Calculated properties

| crystal | symmetry | case | theory | remark | result |
|---|---|---|---|---|---|
| Ca$_{2}$AuZn$_{6}$ | #164 | - | DFT-r2SCAN | - | ε″ (interband, 0.5 eV) 127; ε″ (interband, 0.75 eV) 66; ε″ (interband, 1 eV) 43; ε″ (interband, 1.25 eV) 35; ε″ (interband, 1.5 eV) 32; ε″ (interband, 2 eV) 15 |
| Ag$_{3}$In$_{2}$GaSe$_{6}$ | #5 | - | r2SCAN+rVV10 | - | b-axis hole effective mass 0.35 mₑ; m$_{h}$* (17° from a) 0.84 mₑ; hole eff. mass (17° from ab-plane normal) 0.85 mₑ |
| La2Ni3RuP4 | P-4m2 | - | DFT-r2SCAN | - | principal component of the electric field gradient at the lanthanum site 2.32 ×10²¹ V/m²; η$_{Q}$(La) 0.56; size of the La NMR quadrupolar coupling C$_{Q}$ 11.5 MHz; highest NQR transition frequency for La 2.39 MHz; principal component of the electric field gradient at the ruthenium site -7.95 ×10²¹ V/m²; η$_{Q}$(Ru) 0.00 |
| HfTi4Ta3N8 | R-3m | - | DFT-r2SCAN | - | ΔH$_{f}$ -1.59 eV atom⁻¹ |
| GaAlF$_{6}$ | #148 | magnesium atom occupying a gallium lattice site | r2SCAN with HSE06 band edges | further charges may be stable | zero-phonon transition energy for electron capture by the q = 0 defect 5.71 eV; d$_{FC}$ (electron capture, initial charge state 0) 2.17 eV; avg. phonon energy (e⁻ capture at q = 0) 53 meV; lower limit of the Huang-Rhys parameter for electron capture at q = 0 40.8; classical ΔE$_{b}$ for nonradiative electron capture at charge 0 1.45 eV; PL peak position for radiative electron capture by the 0 charge state 3.54 eV |
| Hf$_{2}$ZnGa | #38 | - | DFT-r2SCAN | - | Fermi-level density of states g(E$_{F}$) in the presence of SOC 0.61 per eV per atom |
| Tl$_{2}$NiMnO$_{6}$ | #14 | - | r2SCAN+U | - | CB to CB+1 separation ΔE at the CBM k-point 0.96 eV; smallest separation ΔE$_{min}$ to the next band for near-edge hole states 0.00 eV; minimum eigenvalue of the hole effective-mass tensor 0.90 mₑ; maximum eigenvalue of the hole effective-mass tensor 9.72 mₑ; abs(E$_{v}$↑ − E$_{v}$↓) 0.50 eV; energy separation between the highest and second-highest valence bands at the VBM k-point 0.18 eV |
| Sm$_{2}$BiO$_{2}$ | #139 | - | DFT-r2SCAN | - | compression modulus 73 GPa |
| P$\bar{3}$m1 Ti$_{2}$O(10$\bar{1}$0)/Imm2 SrSi$_{6}$N$_{8}$(100) junction | - | - | r2SCAN+rVV10 | - | minimum distance across the interface d$_{min}$ 2.07 Å; interfacial dipole energy -0.26 eV |
| Sr5CaAl2O8F2 | Fmm2 | electrons | HSE06 + spin-orbit coupling | - | maximum S²σ/τ at 300 K 2.6 ×10¹⁰ W/(m K² s); maximum S²σ/τ at 600 K 7.1 ×10¹⁰ W/(m K² s); maximum S²σ/τ at 900 K 13 ×10¹⁰ W/(m K² s) |
| Cu4GaP10 | R3m | - | DFT-r2SCAN | - | product of resistivity and electron mean free path along the least favourable axis 41.5 ×10⁻¹⁶ Ω m² |
| Rb$_{2}$MgU$_{2}$Se$_{6}$ | #12 | - | r2SCAN+rVV10 | - | U spin moment magnitude (with SOC) 1.88 μ_B; total spin magnetic moment with spin-orbit coupling 3.78 μB per formula unit |
| SbH$_{3}$SO$_{4}$F$_{6}$ | #2 | - | r2SCAN+rVV10 | - | elastic stiffness C11 33.2 GPa; elastic stiffness C12 10.0 GPa; elastic stiffness C13 4.8 GPa; elastic stiffness C22 32.4 GPa; elastic stiffness C23 3.9 GPa; elastic stiffness C33 36.1 GPa |
| TiNbSn | #194 | - | DFT-r2SCAN | - | Ti 3d partial density of states at the Fermi level per eV per Ti atom 1.25; Nb 4d partial density of states at the Fermi level per eV per Nb atom 1.01; Sn 5s partial density of states at the Fermi level per eV per Sn atom 0.019; Sn 5p partial density of states at the Fermi level per eV per Sn atom 0.14 |
| Sr2TaNO3 | Cmcm | - | DFT-r2SCAN | - | ΔH$_{f}$ -2.80 eV atom⁻¹ |
| Cs3SbSe4 | Pnma | - | r2SCAN+rVV10 | - | E$_{hull}$ 0.0 meV atom⁻¹; cohesive energy 3.08 eV atom⁻¹; crystal density 4.41 g/cc; E$_{form}$ (SOC) -1.085 eV atom⁻¹ |